Computed values

[r²SCAN+U] TlV(SO4)2 [P-3]: net magnetization = 0.17 μB/atom
[r²SCAN] Sr(SCN)2 [C2/c, No. 15]: hole polaron binding energy (Fröhlich model) = 142 meV, Fröhlich polaron binding energy Ep (electron) = 136 meV
[r²SCAN+U] BaNi2Cl6 [P-1, No. 2]: mass density = 3.22 g/cm3, decomposition energy ΔEd (compound minus competing phases) = 44 meV/atom
[HSE06 + spin-orbit coupling] SrCuAs [P6_3/mmc, No. 194], p-type carriers: highest power factor normalised by the relaxation time at room temperature with a Seebeck coefficient of magnitude no less than 100 microvolts per K = 3.5 ×10¹⁰ W/(m K² s)
[r²SCAN+U] VWO4 (1 0 0) [I4_1md, No. 109], terminated by O over VWO2: computed Eg(surface) = 0.56 eV
[r²SCAN] K2UO2S2 [C2/m, No. 12]: electric field gradient Vzz at K = 0.33 ×10²¹ V/m², potassium electric field gradient (EFG) asymmetry parameter = 0.90, absolute value of eQV_zz/h at the potassium nucleus = 0.488 MHz, highest ν_NQR(K) = 0.275 MHz, electric field gradient Vzz at U = 48.5 ×10²¹ V/m², uranium electric field gradient (EFG) asymmetry parameter = 0.66
[r²SCAN] ScCoNi2Be2 [Cmmm]: formation energy = -0.35 eV per atom
[PBEsol] Mn3Si4 [I4/mmm, No. 139], ferromagnetic (110) sheets with alternating magnetization: net magnetization = 0.00 μB/atom